{"formula": "MnPt", "sg": "P4/mmm", "xc": "r²SCAN+rVV10", "Mn spin moment [Bohr magnetons]": 4.01, "experimental value": "ordered moment 4.3 μB (for Mn, neutron diffraction)"}
{"formula": "FeB-type manganese monoboride", "xc": "B3LYP", "Mn spin moment [Bohr magnetons]": 2.52}
{"formula": "blythite (Mn5Si3O12)", "xc": "PBE", "Mn spin moment [Bohr magnetons]": 4.30}